Q: What does PET-MAD-S 1.6 (machine-learned potential) give for Mg₃Sc (P6₃/mmc)?
A: The conventional cell volume (Z = 2) is 183.0 Å³.

Task: estimate the r2SCAN meta-GGA result for Au₄HfSi (Cmmm).
Answer: conventional cell volume 213.4 Å³ and number of atoms in the cell 12

Q: What does r²SCAN+D3(BJ) give for Al₃Ga₅Se₇Te (P3m1)?
A: The conventional cell volume is 405.5 Å³, the number of formula units Z is 1 and the volume per atom is 25.35 Å³.

Task: estimate the r2SCAN meta-GGA result for Na3GaV2O4 (R-3m).
Answer: conventional cell volume (hexagonal axes, Z = 3) 372.0 Å³ and volume per atom 12.40 Å³

Q: What does DFT (PBEsol) give for Al₂As₂InN (P3m1)?
A: The conventional cell volume (Z = 1) is 120.6 Å³.

Task: estimate the r2SCAN meta-GGA result for Br₆NiPb (R-3).
Answer: conventional cell volume (hexagonal axes, Z = 3) 689.3 Å³ and volume per atom 28.72 Å³

Task: estimate the MACE-MPA-0 (machine-learned potential) result for InO₂Rb (R-3m).
Answer: conventional cell volume (hexagonal axes) 194.8 Å³ and number of atoms in the cell 12

Task: estimate the OFR2 result for LaOs2Cd2C (P4/mmm).
Answer: conventional cell volume (6 atoms) 107.0 Å³ and volume per atom 17.84 Å³

Q: What does r²SCAN+rVV10 give for famatinite (Cu₃S₄Sb)?
A: The conventional cell volume is 305.8 Å³ and the number of formula units Z is 2.

Q: What does r2SCAN meta-GGA give for Au₆CuMg₅ (Immm)?
A: The conventional cell volume (24 atoms) is 406.1 Å³.

Task: estimate the HISS result for Ag₂MgZn (P4/mmm).
Answer: conventional cell volume 68.49 Å³, number of atoms in the cell 4 and volume per atom 17.12 Å³

Task: estimate the r²SCAN+rVV10 result for PbFe2Se4 (I4/m).
Answer: conventional cell volume 344.3 Å³ and number of atoms in the cell 14